First-principles data

We ran r2SCAN on Ca₂PdPt₄Sn₃ (space group P4̄m2, tetragonal) and found that its states at the Fermi level per eV per atom of its element (Ca 3d) is 0.21, its states at the Fermi level per eV per atom of its element (Pd 4d) is 0.27, its states at the Fermi level per eV per atom of its element (Pt 5d) is 0.21, its states at the Fermi level per eV per atom of its element (Sn 5s) is 0.055 and its states at the Fermi level per eV per atom of its element (Sn 5p) is 0.44.

When SrLaAuTe₃ (space group Cmcm, orthorhombic) is calculated with r²SCAN+rVV10, the electrons per atom (filled shells, La 5d) is 2.0, the electrons per atom (filled shells, La 4f) is 0.2, the band centre from the valence band top (filled shells, La 4f) is -1.32 eV, the electrons per atom (filled shells, Au 5d) is 9.8, the band centre from the valence band top (filled shells, Au 5d) is -4.02 eV and the electrons per atom (filled shells, Te 5s) is 1.8.

We ran G₀W₀@r²SCAN on Bi₁₂GeO₂₀ (space group I23, cubic) (r2SCAN-optimized structure) and found that its theoretical band gap is 3.8 eV. In experiments on Bi12GeO20 (I23), the optical gap is 3.0 eV (absorption edge, approximate).

When LaP5O14 (space group P21/c) is calculated with r2SCAN, the rms displacement along one axis at 0 K (La) is 0.034 Å, the rms displacement along one axis at 0 K (P) is 0.042 Å and the rms displacement along one axis at 0 K (O) is 0.064 Å.

When InCuSb (space group F-43m) is calculated with PBEsol, the bulk modulus is 75 GPa.

When conduction electrons in Ag₂PdSnF₈ (space group P1̄, triclinic) is calculated with r²SCAN + spin-orbit coupling (remark: The undoped crystal's own electrons and holes change the coefficient by 10 μV/K or more up to 10¹⁸ per cm³ at 900 K, and the second set's often at heavier doping and lower temperature too. Those values hang on the gap, and on giving electrons and holes the same relaxation time. r2SCAN usually makes a gap too narrow. HSE06 gives these bands a gap of 2.94 eV), the Seebeck coefficient at 600 K (doping 1e+18 per cm³) is -770 μV/K, the Seebeck coefficient at 600 K (doping 1e+19 per cm³) is -572 μV/K, the Seebeck coefficient at 600 K (doping 1e+20 per cm³) is -373 μV/K and the Seebeck coefficient at 600 K (doping 1e+21 per cm³) is -172 μV/K.

When PbCrSeO₆ (space group C2, monoclinic) is calculated with r2SCAN, the mean electron mass is 7.60 electron masses.

When CsTmS₂ (space group P6₃/mmc, hexagonal) is calculated with r²SCAN+rVV10, the field gradient Vzz (Cs) is -19.4 ×10²¹ V/m², the field gradient's asymmetry (Cs) is 0.00, the quadrupole coupling size (Cs) is 1.61 MHz, the highest NQR line (Cs) is 0.346 MHz, the field gradient Vzz (S) is -0.32 ×10²¹ V/m² and the field gradient's asymmetry (S) is 0.00.

When Y₆AsSe₅ (space group C2/m, monoclinic) is calculated with r2SCAN, the interband ε2 (3 eV) is 1.6 and the interband ε2 (5 eV) is 6.8.

When TeSe₄ (space group Cc, monoclinic) is calculated with r²SCAN+rVV10 (remark: elastically unstable), the density is 4.58 g/cm³.

We ran r²SCAN with HSE06 band edges on the phosphorus self-interstitial in chalcopyrite BeSiP₂ (remark: further charges may be stable) and found that its transition level above valence band (+1/-1) is 1.29 eV and its transition level below conduction band (+1/-1) is 0.59 eV.

When Cs3WO3F3 (space group R3) is calculated with HSE06, the theoretical band gap is 6.2 eV.

We ran HSE06 on CsNaMg₂As₂ (space group P4mm, tetragonal) and found that its lowest optical phonon at the zone centre (negative if imaginary) is 57.62 cm⁻¹.

We ran r2SCAN on SrScCu₁₀ (space group Pmmm, orthorhombic) and found that its field gradient Vzz (Sr) is 6.21 ×10²¹ V/m², its field gradient's asymmetry (Sr) is 0.00, its quadrupole coupling size (Sr) is 45.8 MHz, its highest NQR line (Sr) is 7.64 MHz, its field gradient Vzz (Sc) is 3.81 ×10²¹ V/m² and its field gradient's asymmetry (Sc) is 0.29.

When SrCuInP₂ (space group C2/m, monoclinic) is calculated with r2SCAN, the nearest neighbours (Cu–P) is 2.33 Å, the nearest neighbours (In–P) is 2.50 Å and the nearest neighbours (Sr–P) is 3.05 Å.

We ran r²SCAN+rVV10 with HSE06 band edges on silver at the cadmium position in hexagonal cesium cadmium bromide (optimal growth conditions for forming the defect) and found that its formation energy with Fermi level in mid gap is 0.40 eV.